First-principles data

When tetragonal Cr1 Fe1 Nb2 [P4/mmm] is calculated with r2SCAN, the unit-cell volume is 58.76 Å³ and the number of atoms in the cell is 4. We ran r2SCAN on monoclinic Co1 Cu1 Ta10 [C2/m] and found that its unit-cell volume is 407.4 Å³ and its number of atoms in the cell is 24. We ran r2SCAN on LiLaO2 [P4/nmm] and found that its unit-cell volume (Z = 2) is 115.5 Å³. We ran r2SCAN on Sr2UCoO6 [Fm-3m] and found that its unit-cell volume is 549.0 Å³ and its number of atoms in the cell is 40. When orthorhombic Pb2 S1 Se2 Sn1 [Imm2] is calculated with HISS, the unit-cell volume (Z = 2) is 333.4 Å³ and the volume per atom is 27.79 Å³. We ran PET-OMAD-S (machine-learned potential) on tetragonal Ca4 Ge1 Te5 [I4] and found that its unit-cell volume is 607.4 Å³, its number of atoms in the cell is 20 and its volume per atom is 30.37 Å³. When cubic Ba2 Cu1 Ir1 O6 [Fm-3m] is calculated with MS0, the unit-cell volume is 528.4 Å³, the number of formula units Z is 4 and the volume per atom is 13.21 Å³. When orthorhombic Al5 Pt1 Th2 [Amm2] is calculated with r2SCAN, the unit-cell volume (Z = 2) is 334.5 Å³.